Compound	Space group	Case	Theory	Remark	Surface energy [J/m2]
hexagonal ruthenium trioxide(112̄0) slab	#182	film 9.4 angstroms in thickness	DFT-r2SCAN	-	0.70
orthorhombic Ti₂PoO₆(100) slab	#60	-	DFT-r2SCAN	-	0.96
cubic spinel zinc indate(210) slab	-	-	DFT-r2SCAN	-	1.34
tetragonal Ga₂CdSiN₄(102) slab	#121	-	DFT-r2SCAN	-	1.91
hexagonal lanthanum heptatantalate(0001) slab	#188	terminated by half a plane of O over O	DFT-r2SCAN	-	1.72
tetragonal CdCu₂SiS₄(001) slab	#121	-	r2SCAN+rVV10	may be polar	1.49
monoclinic Mg₂AsI₆Br(001) slab	#12	-	DFT-r2SCAN	-	0.02
hexagonal Y-In compound Y₃In(101̄1) slab	#194	-	DFT-PBEsol	-	1.19
orthorhombic lanthanum tin nitride (La₃SnN₂)	#59	(001) facet, terminated by Sn over 2 La	r2SCAN+rVV10	-	0.78
orthorhombic Zr-Ta-Os compound ZrTaOs(101) slab	#74	-	DFT-r2SCAN	-	2.72
rhombohedral Sc₂TeI₂(0001) slab	#166	-	r2SCAN+D4	-	0.09
tetragonal Sc-Au-Sn compound Sc₂Au₂Sn(201) slab	#127	-	r2SCAN+rVV10	-	1.34
tetragonal zirconium iron silicide (ZrFe₂Si₂)	#139	(105) facet	DFT-r2SCAN	-	2.06
CaPd	Cmcm	(010) surface	DFT-PBEsol	-	0.59
triclinic ordered AlTe₀.₅S₂.₅(12̄1) slab	#1	-	r2SCAN+rVV10	-	0.42
tetragonal magnesium iron iridium boride (Mg₂FeIr₅B₂)	#127	(110) facet, terminated by half a plane of Fe over MgIr₂	DFT-r2SCAN	-	2.24
trigonal magnesium zinc aluminum oxide (MgZnAl₂O₅)	#156	(011̄1) facet	DFT-r2SCAN	-	1.35
cubic strontium iodide(211) slab	#225	-	DFT-r2SCAN	-	0.19
monoclinic Ag₂SiSe₃(110) slab	#9	-	DFT-r2SCAN	may be polar	0.30
orthorhombic Pd-Cu-Zn compound Pd₆CuZn₂(100) slab	#69	film 8.0 angstroms in thickness	vdW-DF-cx	doubtful: it includes the strain energy of another functional's geometry	2.03
triclinic HfNa₂Si₂O₇(121) slab	#2	-	DFT-r2SCAN	-	1.16
HgCdO2	C2/m	(11-1) surface	r2SCAN+rVV10	-	0.63
orthorhombic Tl₂SiO₅(110) slab	#58	-	DFT-r2SCAN	perhaps lowered by a distortion	0.57
tetragonal Rb-Mg-Bi compound RbMgBi(001) slab	#129	-	DFT-r2SCAN	-	0.11